Simulation summary

Calculations on a (010) slab of Cu2Nb8O21 (C2/m) (half a layer of Cu termination above 6 O, from the bulk band edges) with r²SCAN yield a VBM depth below vacuum of 5.90 eV.
Calculations on the (11-20) surface of α-Si3N4 (P31c) (ending in half a plane of N over Si, from the bulk band edges) with HSE yield a VBM depth below vacuum of 8.85 eV.
Calculations on a (111) slab of CaCu3O4 (Pm-3n) (Cu3O4 termination above Ca, from the bulk band edges) with r²SCAN yield a VBM depth below vacuum of 5.47 eV.
With HSE, we obtain for a (001) slab of AuIn5Te8 (C2) (Te termination above AuIn, from the bulk band edges) a VBM depth below vacuum of 5.56 eV.
Calculations on a (100) slab of alpha-Na3PS4 (S termination above S and Na3P, from the bulk band edges) with r²SCAN yield a VBM depth below vacuum of 5.97 eV.
Calculations on the (010) surface of Bi3InS6 (Cmc21) (ending in 2 S over S and 3 Bi, from the bulk band edges) with r2SCAN+rVV10 yield a VBM depth below vacuum of 6.38 eV.
With LDA+U, we obtain for a (010) slab of NaCoNi2O6 (C2/m) (d_slab = 12.5 Å) a VBM depth below vacuum of 6.25 eV.
With r2SCAN+rVV10, we obtain for a (110) slab of Cs2PtTe2 (C2/m) a VBM depth below vacuum of 3.02 eV.
Calculations on a (001) slab of PbSnS3 (Pnma) (S termination above Pb, from the bulk band edges) with r2SCAN+rVV10 yield a VBM depth below vacuum of 5.62 eV.
With r²SCAN, we obtain for a (101) slab of K2PO3F (Pnma) (2 O termination above K, from the bulk band edges) a VBM depth below vacuum of 5.89 eV.
Calculations on a (010) slab of ordered In0.25Al0.75As0.25Sb0.75 (Cm) (d_slab = 4.3 Å) with HSE yield a VBM depth below vacuum of 5.59 eV.
With r2SCAN+rVV10, we obtain for a (001) slab of AlTeBr (Pbca) a VBM depth below vacuum of 6.81 eV.
With HSE, we obtain for a (0001) slab of BaFe4O7 (P6_3/m) (Fe termination above 3 O, from the bulk band edges) a VBM depth below vacuum of 5.64 eV.
Calculations on a (010) slab of Cu2ZnSiTe2Se2 (Fmm2) (half a layer of Cu2Te2 termination above ZnSiSe2, from the bulk band edges) with HSE yield a VBM depth below vacuum of 5.39 eV.
With HISS, we obtain for a (100) slab of Cs2PbCl2Br2 (I4/mmm) (d_slab = 5.6 Å) a VBM depth below vacuum of 6.43 eV.
With r²SCAN, we obtain for a (102) slab of Ga4GeSb2Se (I-42m) a VBM depth below vacuum of 4.91 eV.
With HSE, we obtain for a (0001) slab of PtSe2 (R-3m) (Se termination above Pt, Se and Se, from the bulk band edges) a VBM depth below vacuum of 5.10 eV.
Calculations on a (101) slab of zircon-type ScVO4 (I4_1/amd) (Sc termination above 2 O, from the bulk band edges) with r²SCAN yield a VBM depth below vacuum of 6.89 eV.
Calculations on a (010) slab of BeZnSe2 (Pmn2_1) (d_slab = 7.6 Å) with HSE yield a VBM depth below vacuum of 6.22 eV.
Calculations on a (110) slab of L21 Ru2TiSn (Ru2TiSn termination above Ru2TiSn, from the bulk band edges) with r²SCAN yield a VBM depth below vacuum of 3.85 eV.
With r²SCAN, we obtain for the (010) surface of Sr2MgN2 (Ibam) (ending in Sr over N, from the bulk band edges) a VBM depth below vacuum of 2.16 eV.
Calculations on a (112) slab of SrBiS2F (P4/nmm) (S (out of SrS) termination above Bi, half a layer of F, S, Sr (out of SrS) and SrS, from the bulk band edges) with r2SCAN+rVV10 yield a VBM depth below vacuum of 5.25 eV.
Calculations on a (10-12) slab of ordered Cd0.5Zn0.5Se0.5S0.5 (P3m1) (half a layer of Cd termination above Se, from the bulk band edges) with HSE yield a VBM depth below vacuum of 6.28 eV.
With HSE, we obtain for a (20-1) slab of ordered AgAlTe1.5Se0.5 (C2) (Te termination above Al, from the bulk band edges) a VBM depth below vacuum of 5.84 eV.
Calculations on the (010) surface of Cd2HgSSe2 (Cmc21) (11.0 Å film) with TASK yield a VBM depth below vacuum of 5.86 eV.
With HSE, we obtain for the (100) surface of LaSF (P4/nmm) (ending in half a plane of LaSF over LaSF, from the bulk band edges) a VBM depth below vacuum of 6.07 eV.
Calculations on a sheet of GeP (two layers, turned 180°, P over Ge) with r²SCAN yield a VBM depth below vacuum of 5.49 eV.
Calculations on a (010) slab of CuCdAlTe3 (Cc) with r²SCAN yield a VBM depth below vacuum of 4.75 eV.
Calculations on a (101) slab of Nb2RuPtSn2 (I-42d) (Pt termination above NbSn and Ru, from the bulk band edges) with HSE yield a VBM depth below vacuum of 4.94 eV.
With r2SCAN+rVV10, we obtain for the (100) surface of NbON (Pca21) a VBM depth below vacuum of 7.16 eV.
Calculations on a (11-20) slab of Cs4HgP2 (R-3m) (d_slab = 12.2 Å) with r²SCAN yield a VBM depth below vacuum of 2.12 eV.
Calculations on a (100) slab of ordered In0.5Al0.5F2 (C2/c) with r²SCAN yield a VBM depth below vacuum of 5.06 eV.